r2SCAN+D3(BJ) predicts that In$_2$Ga$_2$Te$_3$Se$_3$ (Cm, No. 8) has a volume of 28.8 Å³/atom.
r2SCAN+rVV10 gives C12H7NO3 (P-1) a ΔE$_{hull}$ of 370 meV/atom, a cohesive energy (E$_{coh}$) of 5.40 eV atom⁻¹ and a density of 1.62 g/cc.
hybrid DFT (HSE06) predicts that Cs11Tl6Cl29 (C2/m) has a calculated E$_g$ of 2.47 eV.
hybrid DFT (HSE06) gives KCuO (I4/mmm, No. 139) a calculated E$_g$^dir of 2.92 eV and a calculated E$_g$ (with SOC) of 2.90 eV.
DFT (r2SCAN) gives Ta$_6$AlSn (Pm$\bar{3}$, No. 200) a volume of 18.0 Å³/atom.
r2SCAN+rVV10 with HSE06 band edges gives Pt(001) on ZrO2(210) (polar orthorhombic hafnia structure) a barrier height Φ$_{Bn}$ of 2.73 eV.
DFT (r2SCAN) predicts that Ba$_4$Os$_6$O$_{18}$Cl (I23, No. 197) has a largest local spin moment inside an integration sphere of 0.59 μ_B.
DFT (r2SCAN) gives Ti$_3$VIr$_6$ (P2$_1$/m, No. 11) an electronic DOS at the Fermi energy of 0.57 per eV per atom.
DFT (r2SCAN) gives ScNi3Si2 (P6/mmm) (remark: metallic, and in good metals electrons carry most of the heat) a bulk-to-shear modulus ratio of 1.75, a v$_l$ of 7.23 km s⁻¹, a speed of sound (transverse waves) of 4.12 km s⁻¹, a mean sound speed of 4.58 km s⁻¹, a Debye temperature of 582 K and a minimal lattice thermal conductivity (k$_{min}$) of 1.6 W m-1 K-1.
DFT (r2SCAN) gives KAuO$_2$ (Pmmm, No. 47) a Debye sound velocity of 1.90 km s⁻¹, a highest acoustic velocity v$_{max}$ over all propagation directions of 6.17 km s⁻¹, a minimum acoustic velocity v$_{min}$ over all propagation directions of 1.04 km s⁻¹, a longitudinal acoustic impedance of the polycrystalline aggregate of 25.2 MRayl and a κ$_{min}$ (Cahill, 300 K) of 0.62 W m-1 K-1.
hybrid DFT (HSE06) gives ZnGa2SiN4 (Pmm2) a calculated lowest direct bandgap of 2.511 eV.
r2SCAN + spin-orbit coupling predicts that holes in the valence band of CuCoPtS$_4$ (Imma, No. 74) (remark: The undoped crystal's own electrons and holes change the coefficient by 10 μV/K or more up to 10¹⁹ per cm³ at 600 K and up to 10²⁰ at 900 K, and the second set's often at heavier doping and lower temperature too. Those values, of which some even have their sign reversed, hang on the gap, and on giving electrons and holes the same relaxation time. r2SCAN usually makes a gap too narrow. HSE06 gives these bands a gap of 1.16 eV) has a thermopower at room temperature for a doping level of 1e+18 cm⁻³ of 660 uV/K, a thermopower at room temperature for a doping level of 1e+19 cm⁻³ of 462 uV/K, a thermopower at room temperature for a doping level of 1e+20 cm⁻³ of 276 uV/K and a thermopower at room temperature for a doping level of 1e+21 cm⁻³ of 139 uV/K.
DFT (r2SCAN) gives FrCr5Se8 (C2/m) an effective density of states at the valence band edge at room temperature of 9.1e+19 per cm³, a VB1–VB2 splitting in the spin channel of the VBM of 0.01 eV and an E$_{VBM}$ − E$_{VBM}$(opposite spin) of 0.25 eV.
r2SCAN+rVV10 predicts that In(001) deposited on Ir(100), fit 4 has a work per unit area to separate the interface into two free surfaces of 3.82 J m-2, a smallest cross-interface atomic separation of 2.69 angstrom and a contact potential difference V$_{CPD}$ of -1.63 eV.
hybrid DFT (HSE06) gives HfPt2Se5Te (P3m1) (on the lattice of VPt2Se5Te) an electronic density of states near the Fermi level (within about 0.2 eV) of 0.075 states/eV per atom.
DFT (r2SCAN) gives YNiAl$_5$ (P4/mmm, No. 123) a reflectivity at 450 nm of 55 %, a reflectivity at 550 nm of 55 %, a reflectivity at 633 nm of 54 % and a reflectivity at 650 nm of 54 %.
r2SCAN+rVV10 with HSE06 band edges gives Pnma Sb2Se3(101) on P21/c ZnAs2(100) a valence-band edge of Sb$_2$Se$_3$ above that of ZnAs$_2$ of -0.90 eV and a conduction-band edge of Sb$_2$Se$_3$ above that of ZnAs$_2$ of -0.44 eV.
DFT (r2SCAN) gives Zr6Pt7Al16 (Fm-3m) an averaged Zr self-IFC of 154 N/m, an averaged Pt self-IFC of 167 N/m and an averaged Al self-IFC of 146 N/m.
DFT (r2SCAN) predicts that CsSn$_2$Br$_5$ (Fmmm, No. 69) has a lattice parameter along the a axis of 12.13 angstrom, a lattice parameter b of 12.13 angstrom and a unit-cell parameter c of 15.65 angstrom.
r2SCAN with HSE06's shift gives a-Si$_{0.38}$Zn$_{0.37}$B$_{0.25}$O$_{1.5}$ (remark: a learned potential made the glass) a calculated optical band gap (Tauc) of 4.634 eV and a refractive index at 633 nm of 1.621.
r2SCAN+rVV10 gives AuO (P21/c) a volume of 14.5 Å³/atom.
r2SCAN + spin-orbit coupling predicts that Ag$_2$GeSiTe$_4$ (Fmm2, No. 42) (remark: The undoped crystal's own electrons and holes change the coefficient by 10 μV/K or more up to 10¹⁸ per cm³ at 300 K, up to 10¹⁹ at 600 K and up to 10²⁰ at 900 K, and the second set's often at heavier doping and lower temperature too. Those values, of which some even have their sign reversed, hang on the gap, and on giving electrons and holes the same relaxation time. r2SCAN usually makes a gap too narrow. HSE06 gives these bands a gap of 0.41 eV) has a thermoelectric power of the undoped crystal at room temperature with density-of-states scattering of -165 uV/K, a thermoelectric power of the undoped crystal at 600 K with density-of-states scattering of -126 uV/K and a thermoelectric power of the undoped crystal at 900 K with density-of-states scattering of -106 uV/K.
DFT (PBEsol) gives double perovskite Ba$_2$ZnOsO$_6$ a ħω_p (majority spin) of 1.6 eV, a N(E$_F$) for majority spin of 0.48 per eV per atom, an electron-phonon coupling strength in the majority-spin channel of 0.55, a spin-resolved λ$_{tr}$ for the majority channel of 0.58, a ħω_p (minority spin) of 0.10 eV and a density of states at the Fermi energy in the minority spin channel of 0.005 per eV per atom.
hybrid DFT (HSE06) gives C on Ga's site next to Li on Ga's site in wurtzite GaN (P63mc) (remark: shallow levels aren't counted) a lowest stable charge state of -1 e.